SnGe3Te4 in Pmn21 was studied in r2SCAN + spin-orbit coupling (remark: The undoped crystal's own electrons and holes change the coefficient by 10 μV/K or more up to 10¹⁸ per cm³ at 600 K and up to 10¹⁹ at 900 K, and the second set's often at heavier doping and lower temperature too. Those values hang on the gap, and on giving electrons and holes the same relaxation time. r2SCAN usually makes a gap too narrow. HSE06 gives these bands a gap of 0.64 eV), where its intrinsic a-axis conductivity normalised by the relaxation time τ at 300 K equals 0.00029 ×10¹⁸ per Ω m s, its intrinsic a-axis conductivity normalised by the relaxation time τ at 600 K equals 0.14 ×10¹⁸ per Ω m s, its intrinsic a-axis conductivity normalised by the relaxation time τ at 900 K equals 1.6 ×10¹⁸ per Ω m s, its intrinsic σ/τ along b at 300 K equals 0.00026 ×10¹⁸ per Ω m s, its intrinsic σ/τ along b at 600 K equals 0.11 ×10¹⁸ per Ω m s and its intrinsic σ/τ along b at 900 K equals 1.1 ×10¹⁸ per Ω m s. Within r2SCAN meta-GGA, LaCu2Al3 in Cmcm is found to have an optical absorption per unit volume of a small spherical particle in water between 400 and 700 nm of 13 μm²/μm³ and an optical absorption per unit volume of a small spherical particle in water between 700 and 1350 nm of 3.9 μm²/μm³. HfRu2Zn in P4/mmm was studied in r2SCAN meta-GGA, where its cell volume per atom equals 15.1 Å³ per atom. Pd5Sb (palladium antimonide) in Cmmm was studied in r2SCAN meta-GGA, where its unscreened plasma frequency equals 4.54 eV, its vF,rms equals 4.75 ×10⁵ m/s, its ρ0λ product equals 12.5 ×10⁻¹⁶ Ω m², its plasma frequency along the direction where it is lowest equals 4.16 eV, its maximum plasma frequency equals 4.99 eV and its resistivity–mean free path product along the best axis equals 10.6 ×10⁻¹⁶ Ω m². The (101) surface of LaPdPtGa2 in P4/nmm was studied in r2SCAN meta-GGA, where its workfunction equals 3.18 eV. Sc2MgNi intermetallic in F-43m was studied in r2SCAN meta-GGA, where its bulk modulus K equals 73 GPa. La5PdCu2 intermetallic in I4/mcm was studied in r2SCAN meta-GGA, where its mean Bader basin volume V_Bader of La equals 27.9 Å^3, its mean Bader basin volume V_Bader of Pd equals 33.4 Å^3 and its mean Bader basin volume V_Bader of Cu equals 24.4 Å^3. Within r2SCAN meta-GGA, Rb2CdGeS4 in I-4 (remark: doubtful: two programs disagree under PBEsol) is found to have a c of 8.477 Å. Within rVV10, CuFeSe2 (copper iron selenide) in P-42m is found to have a Fe spin moment of 2.69 μ_B. Within r2SCAN meta-GGA, Sc4Y2Ge3O2 in I4/mmm is found to have an optical absorption per unit volume of a small spherical particle in water between 400 and 700 nm of 15 μm²/μm³ and an optical absorption per unit volume of a small spherical particle in water between 700 and 1350 nm of 6.4 μm²/μm³. Within r2SCAN meta-GGA, LaOBr in P4/nmm (evaluated at temperature T = 300 K) is found to have a lattice thermal conductivity along the a axis within a single 100 nm grain of 5.2 W m-1 K-1, a lattice thermal conductivity κL of an individual 100 nm crystallite along the b axis of 5.2 W m-1 K-1 and a lattice thermal conductivity along the c axis within a single 100 nm grain of 1.5 W m-1 K-1. Within r2SCAN meta-GGA, Li2SbCO7P in P21/m is found to have a Li-site Vzz of -0.114 ×10²¹ V/m², a quadrupole asymmetry parameter for lithium of 0.96, an absolute value of eQV_zz/h at the lithium nucleus of 0.111 MHz, a highest ν_NQR(Li) of 0.063 MHz, a Sb-site Vzz of -28.2 ×10²¹ V/m² and a quadrupole asymmetry parameter for antimony of 0.17. Within r2SCAN+rVV10, BaSr2GaO (barium strontium gallium oxide) in P4/mmm is found to have a density of 4.69 g/cm3. La3AcCu2O8 (lanthanum actinium copper oxide) in P4mm was studied in r2SCAN+U, where its mean Bader effective charge QB of La equals 2.11 e, its mean Bader effective charge QB of Cu equals 1.03 e, its mean Bader effective charge QB of Ac equals 2.22 e and its mean Bader effective charge QB of O equals -1.33 e. BaMgCu in P-62m was studied in r2SCAN meta-GGA, where its Ba-site Vzz equals 4.36 ×10²¹ V/m², its quadrupole asymmetry parameter for barium equals 0.13, its absolute value of eQV_zz/h at the barium nucleus equals 24.9 MHz, its highest ν_NQR(Ba) equals 12.5 MHz, its Mg-site Vzz equals 0.74 ×10²¹ V/m² and its quadrupole asymmetry parameter for magnesium equals 0.86. Li2SrMgCl6 (lithium strontium magnesium chloride) in R3 was studied in HSE06 hybrid DFT, where its theoretical smallest direct band-gap energy Eg,dir equals 6.89 eV and its theoretical fundamental gap including spin–orbit effects equals 6.87 eV. Within rVV10, a nanosheet of HfSeTe in Cm (layer number N = 1) is found to have a cleaving energy of 0.38 J m-2. Cs4Y3ScSe8 (cesium yttrium scandium selenide) in R-3m was studied in r2SCAN+rVV10, where its hull distance equals 8 meV/atom, its cohesive energy Ec equals 4.62 eV atom⁻¹ and its density equals 4.91 g/cm3. Within HSE03, RuRhCo4 in C2/m (remark: doubtful: the cells may be in different spin or electronic states, so their differences needn't come from the stated change) is found to have a density of electronic states g(E) within roughly 0.2 eV on either side of the Fermi level of 0.358 states/eV per atom, a degree of spin polarisation around EF of -17.92 % and a largest atomic spin magnetic moment of 2.215 μ_B. Within r2SCAN meta-GGA, CoNiRh4Ga2 intermetallic in P4/mmm is found to have a Co magnetic moment of 2.08 μ_B, a Ni magnetic moment of 1.17 μ_B and a Rh magnetic moment of 0.52 μ_B. Within r2SCAN+rVV10 with HSE06 band edges, MgGeO3(110) covered by Bi(01-15) (remark: this method failed a lab check: a barrier's change between two metals on one substrate) is found to have an electron injection barrier of 0.771 eV and a hole injection barrier of 3.81 eV. Within r2SCANh, Cu4MgO5 in C2/c is found to have a theoretical smallest direct band-gap energy Eg,dir of 2.60 eV, a density of 6.09 g/cm3 and an E_hull (compound itself excluded from the hull) of 68 meV/atom. A (10-10) film of Sr2Zn6Ga3 (about 13 Å thick (on the ordered crystal's own axes), with In for the outermost Ga) was studied in DFT (PBEsol), where its workfunction equals 3.49 eV. Within r2SCAN meta-GGA, BaLuSi4N7 in P63mc is found to have a Ba-site Vzz of -0.174 ×10²¹ V/m², a quadrupole asymmetry parameter for barium of 0.00, an absolute value of eQV_zz/h at the barium nucleus of 0.995 MHz, a highest ν_NQR(Ba) of 0.498 MHz, a Lu-site Vzz of -2.41 ×10²¹ V/m² and a quadrupole asymmetry parameter for lutetium of 0.00.